formula	symmetry	theory	remark	result
KAu	No. 221	rev-vdW-DF2	-	magnetic moment 0.00 μB/formula unit
Sr₂RuFeO₆	No. 12	BEEF-vdW	doubtful: the result may owe much to the strain of another method's geometry; other calculations of this phase find no net moment	magnetic moment 7.06 μB/formula unit
CdI2-type ZrTe₂	-	r2SCAN+rVV10	-	magnetic moment per formula unit 0.00 μB
ScPtP	No. 62	r2SCAN+rVV10	-	net magnetic moment 0.00 μB/formula unit
Ta₂NbCoWMo₄	No. 8	r2SCAN	another spin order may be lower	net magnetic moment 1.88 μB/formula unit
MnOsPtGa	F-43m	PBE	not the ground state	magnetic moment per formula unit 4.02 μB
Li₃H₂F	No. 63	r2SCAN	-	total magnetic moment 0.00 μB per formula unit
Rb₂Si₃Cl₁₄	No. 111	r2SCAN+rVV10	-	total magnetic moment per formula unit 0.00 μB
SrCoGe	P4/nmm	r2SCAN+rVV10	-	total magnetic moment 0.00 μB per formula unit
BiCdO2Cl	P4mm	rev-vdW-DF2	-	magnetic moment 0.00 μB per formula unit
(PHClF)(PClF₂)	No. 1	r2SCAN+D4	-	net magnetic moment 0.00 μB/formula unit
BeGa23Nb5PO48	Cm	r2SCANh	the magnetic order is undecided	magnetic moment per formula unit 1.00 μB
Co₅Al	No. 123	HSE06	-	magnetic moment per formula unit 9.53 μB
YBiO₂(TeO₃)	No. 8	r2SCAN	-	total spin moment 0.00 μB per formula unit
MgRhSn₂	No. 63	r2SCAN	-	magnetic moment per formula unit 0.00 μB
InMnF₄	No. 215	PBEsol	not the ground state	total magnetic moment per formula unit 4.27 μB
RuInGa₂	No. 31	r2SCAN+rVV10	-	total spin moment 0.00 μB per formula unit
NiGaF₆	No. 148	r2SCAN+U	-	magnetic moment per formula unit 0.00 μB
Cs₂SnSb₂	No. 72	r2SCAN+rVV10	-	magnetic moment 0.00 μB per formula unit
MnS	P63/mmc	r2SCAN	not the ground state	total magnetic moment 5.00 μB/formula unit
CuMg₄O₅	No. 12	r2SCAN+U	-	total magnetic moment 0.00 μB per formula unit
Sr₂₄Hf₃ReO₃₂	No. 221	HSEsol	the magnetic order is undecided	net magnetic moment 3.0 μB/formula unit
Sr₂NiSi	No. 38	r2SCAN	-	total spin moment 0.00 μB/formula unit
Mg₂Sn₂As₃P	No. 5	r2SCAN+rVV10	-	net magnetic moment 0.00 μB per formula unit